DFT results

CaAg$_2$SnS$_4$ (I-42m) was studied in r2SCAN+rVV10, where its dν/dP of the highest-wavenumber mode equals 9.7 cm-1/GPa, its Gruneisen parameter of the highest phonon mode equals 1.17, its minimum of −∂ln ω$_i$/∂ln V over modes with ω$_i$ ≥ 50 cm-1 equals -1.0 and its B$_0$ equals 42 GPa. Within r²SCAN, ScCu$_4$Au (F-43m) is found to have an imaginary part of the dielectric constant due to interband transitions at 0.5 eV of 143, an imaginary part of the dielectric constant due to interband transitions at 0.75 eV of 48, an imaginary part of the dielectric constant due to interband transitions at 1 eV of 12, an imaginary part of the dielectric constant due to interband transitions at 1.25 eV of 6.2, an imaginary part of the dielectric constant due to interband transitions at 1.5 eV of 9.4 and an imaginary part of the dielectric constant due to interband transitions at 2 eV of 19. Y$_4$SnPTe$_2$ (P2/m) was studied in r2SCAN+rVV10, where its elastic tensor component C$_{46}$ equals 19.8 GPa. BaSr$_3$In$_4$ (P4/mmm) was studied in r²SCAN, where its plasma frequency ω$_p$ equals 4.19 eV, its root mean square (RMS) electron velocity on the Fermi surface equals 7.12 ×10⁵ m/s, its ρλ equals 21.8 ×10⁻¹⁶ Ω m², its minimum plasma frequency equals 3.48 eV, its maximum plasma frequency equals 4.50 eV and its product of resistivity and electron mean free path along the most favourable axis equals 18.6 ×10⁻¹⁶ Ω m². MoCrSb$_4$ (Cm) (+2.4% biaxial strain in the (001) plane, other dimensions held) was studied in r²SCAN, where its nearest-neighbor distance averaged over all atoms equals 2.830 Å, its minimum first-shell distance around Cr equals 2.780 Å and its distance from chromium to the furthest atom in its first coordination sphere equals 3.096 Å. Within DD-RSH-CAM, interstitial H in BaSnS3 (Pnma) (remark: further charges may be stable) is found to have a charge-state transition level (0/+) referenced to the VBM of 1.92 eV, a charge-state transition level (0/+) under the CBM of 0.10 eV, a charge-state transition level (-/0) referenced to the VBM of 1.97 eV and a charge-state transition level (-/0) under the CBM of 0.06 eV. Fe$_{14}$ZnSi (P4/mmm) was studied in r²SCAN, where its electric field gradient V$_{zz}$ at Zn equals 0.46 ×10²¹ V/m², its electric field gradient asymmetry η at the zinc nucleus equals 0.00, its Zn quadrupolar coupling constant C$_Q$ (absolute value) equals 1.36 MHz, its frequency of the uppermost Zn NQR line equals 0.409 MHz, its electric field gradient V$_{zz}$ at Si equals 0.35 ×10²¹ V/m² and its electric field gradient asymmetry η at the silicon nucleus equals 0.00. NaSrNb$_2$O$_6$F (I-4m2) was studied in r²SCAN, where its Sr quadrupolar coupling constant C$_Q$ (absolute value) equals 20.1 MHz, its frequency of the uppermost Sr NQR line equals 3.35 MHz, its electric field gradient V$_{zz}$ at Nb equals 5.79 ×10²¹ V/m², its electric field gradient asymmetry η at the niobium nucleus equals 0.01, its Nb quadrupolar coupling constant C$_Q$ (absolute value) equals 44.8 MHz and its frequency of the uppermost Nb NQR line equals 7.46 MHz. Within r²SCAN, Zr$_2$AuAl (P4/mmm) is found to have a K$_0$ of 122 GPa. Fe2(C2O4)(HPO4)2·2H2O (P-1) was studied in r2SCAN+U+rVV10, where its energy of exfoliation equals 32.2 meV Å⁻², its E$_{exf}$ per atom equals 58 meV/atom, its exfoliation energy of the unrelaxed monolayer equals 46.0 meV Å⁻² and its monolayer ionization potential equals 7.29 eV. Within B3LYP, MgTiIrAl (F-43m) is found to have a calculated lowest direct bandgap of 2.250 eV. Within r²SCAN, Sr$_5$Ca$_5$Mg$_2$ (C2/m) is found to have an electric field gradient V$_{zz}$ at Mg of -0.54 ×10²¹ V/m², an electric field gradient asymmetry η at the magnesium nucleus of 0.13, a Mg quadrupolar coupling constant C$_Q$ (absolute value) of 2.58 MHz and a frequency of the uppermost Mg NQR line of 0.771 MHz.